Computed values

Formula & Space group & Theory & Result \\
\hline
Cu$_4$Y$_2$Sb$_5$ & I4/mmm & PBEsol & volume of the conventional unit cell 457.3 Å³; number of atoms in the cell 22 \\
AlCuSiSe$_4$ & I$\bar{4}$ & r2SCAN & volume of the conventional unit cell (Z = 2) 325.6 Å³; volume per atom 23.26 Å³ \\
NaLaCo4P4 & P4/mmm & r2SCAN & volume of the conventional unit cell (Z = 1) 146.5 Å³ \\
Zr$_2$Nb$_3$Sc & P$\bar{6}$2m & r2SCAN+SOC & volume of the conventional unit cell (6 atoms) 124.0 Å³ \\
Ga$_3$Rh$_3$Fe$_3$Ti$_2$Hf & Imm2 & MACE-MPA-0 (machine-learned potential) & volume of the conventional unit cell (24 atoms) 331.5 Å³ \\
BaTl$_2$Te$_2$ & R$\bar{3}$m & HSE06+D3 & volume of the conventional unit cell (hexagonal axes, 15 atoms) 553.6 Å³ \\
NaGaS2 & P-6m2 & PBE+D3(BJ) & volume of the conventional unit cell 192.9 Å³; number of formula units Z 2 \\
Ga$_2$Al$_2$PAs$_3$ & Pm & PET-OMat-S (machine-learned potential) & volume of the conventional unit cell 183.3 Å³; number of atoms in the cell 8 \\